Computed values

With r²SCAN, we obtain for HfZrTi2S8 in C2/m a hole mass (harmonic mean over directions) of 0.304 m_e.

Calculations on the point defect C_N in BCaN₃Sr₂ in P4/mmm (site 2h at 0.5 0.5 0.34, in the growth that favours it most) with r2SCAN with HSE06 band edges yield a formation energy with Fermi level at valence band top (charge 0) of 2.23 eV and a formation energy with Fermi level at valence band top (charge -1) of 2.23 eV.